Calculated properties

- intermetallic AgIn2Ga2 [P4/mbm]: r²SCAN shortest Ga–Ga distance 2.62 Å, nearest-neighbour bond length d(Ag–Ga) 2.71 Å, nearest-neighbour bond length d(In–Ga) 2.89 Å
- intermetallic CuZn3 [Pmm2]: r²SCAN nearest-neighbour bond length d(Cu–Zn) 2.60 Å, shortest Zn–Zn distance 2.63 Å
- K3TlCe2S6 (potassium thallium cerium sulfide) [C2/m]: r2SCAN+rVV10 nearest-neighbour bond length d(Ce–S) 2.57 Å, nearest-neighbour bond length d(K–S) 3.06 Å, nearest-neighbour bond length d(Tl–S) 3.08 Å
- NaMg3(CO3)4 [R32]: r²SCAN nearest-neighbour bond length d(C–O) 1.27 Å, nearest-neighbour bond length d(Mg–O) 2.02 Å, nearest-neighbour bond length d(Na–O) 2.45 Å
- C24H35I2NO5 [P1]: r2SCAN+rVV10 nearest-neighbour bond length d(H–O) 0.98 Å, nearest-neighbour bond length d(C–H) 1.08 Å, nearest-neighbour bond length d(C–O) 1.21 Å, shortest C–C distance 1.39 Å, nearest-neighbour bond length d(C–N) 1.52 Å, nearest-neighbour bond length d(C–I) 2.18 Å
- BePuF5 [C2/c]: r²SCAN nearest-neighbour bond length d(Be–F) 1.55 Å, nearest-neighbour bond length d(Pu–F) 2.28 Å
- Mg2SbH [P2_1/m]: r²SCAN nearest-neighbour bond length d(Mg–H) 1.82 Å, nearest-neighbour bond length d(Mg–Sb) 2.82 Å
- Cs3La3CeS8 (cesium lanthanum cerium sulfide) [R-3m]: r2SCAN+rVV10 nearest-neighbour bond length d(Ce–S) 2.75 Å, nearest-neighbour bond length d(La–S) 2.89 Å, nearest-neighbour bond length d(Cs–S) 3.53 Å